Simulation summary

TASK predicts that tetragonal CoNb6 in #139 (+1.5% [001] uniaxial strain) has an average DOS within approximately ±0.2 eV of the Fermi level of 1.005 states/eV per atom.

r2SCAN predicts that orthorhombic Ni2PdRb2S4 in #69 has a distance to the convex hull of 9 meV per atom, an atomization energy per atom of 3.83 eV atom⁻¹ and a ρ of 4.17 g cm⁻³.

r2SCAN gives hexagonal AgTe2Zr6 in #189 an Im ε_inter at ħω = 0.5 eV of 60, an Im ε_inter at ħω = 0.75 eV of 45, an Im ε_inter at ħω = 1 eV of 45, an Im ε_inter at ħω = 1.25 eV of 35, an Im ε_inter at ħω = 1.5 eV of 27 and an Im ε_inter at ħω = 2 eV of 21.

r2SCAN gives tetragonal Ir9TiV2 in #123 (remark: metallic, and in good metals electrons carry most of the heat) a Pugh's ratio B/G of 1.54, a longitudinal sound velocity vL of 5.82 km/s, a transverse sound velocity of 3.44 km/s, an average acoustic velocity of 3.81 km/s, a T_Debye of 471 K and a minimum lattice thermal conductivity of 1.2 W/m-K.

r²SCAN+rVV10 predicts that LaCuTe2 in P21/c has a mean Bader atomic volume of lanthanum of 22.8 Å^3, a mean Bader atomic volume of copper of 15.8 Å^3 and a mean Bader atomic volume of tellurium of 36.2 Å^3.

OFR2 gives orthorhombic Au2Co3Mn2NNi in #42 an average DOS within approximately ±0.4 eV of the Fermi level of 0.647 states/eV per atom, a spin polarization around the Fermi energy of -18.00 % and a largest single-site spin moment (m_max) of 3.207 Bohr magnetons.

HSE06 predicts that the (10-11) surface of rhombohedral AlGaO3 in #155 (O termination above Ga, O and Ga, from the bulk band edges) has a surface electron affinity (EA) of 3.13 eV.

HSE06 gives O on N's site in C10H8N6Se2Zn in Cmce (site 8f at 0 0.1 0.86) a donor level (+1/0) above Ev of 2.25 eV and a donor level (+1/0) below Ec of 0.79 eV.

r²SCAN+rVV10 gives the (100) surface of tetragonal Te4V in #124 (Te termination above Te and V) a mean tensile surface stress (τ11 + τ22)/2 of -0.8 N/m.

r²SCAN+rVV10 predicts that orthorhombic NH4Cl·NH3 in #29 has a distance to the convex hull of 10 meV per atom, an atomization energy per atom of 3.28 eV atom⁻¹ and a ρ of 0.94 g cm⁻³.

r2SCAN predicts that orthorhombic AlGeRu2 in #51 has a real part of the dielectric constant at a wavelength of 633 nm of 6.3 and an imaginary part of the dielectric constant at a wavelength of 633 nm of 6.3.

r²SCAN+rVV10 predicts that Fm-3m Pt(111) on R-3 La4Ti3O12(0001) has a closest atomic contact across the interface of 2.38 Å and an interface dipole of 2.87 eV.

r²SCAN+rVV10, from the optical spectrum gives cubic AsTe in #225 a free-carrier plasma energy of 11.31 eV.

r2SCAN predicts that orthorhombic Ga3Mg2Mo in #63 has a stiffness matrix element C11 of 153 GPa, a stiffness matrix element C12 of 71.5 GPa, a stiffness matrix element C13 of 47.5 GPa, a stiffness matrix element C22 of 230 GPa, a stiffness matrix element C23 of 40.2 GPa and a stiffness matrix element C33 of 180 GPa.

r2SCAN gives hexagonal BLaPt4 in #191 a bulk elastic modulus of 192 GPa.

r2SCAN predicts that tetragonal AlGa3Mn3Pd9 in #123 has a ρ of 9.68 g cm⁻³, a decomposition energy (negative if stable) of 38 meV per atom, an atomization energy per atom of 4.27 eV atom⁻¹ and a D(EF) of 0.31 per eV per atom.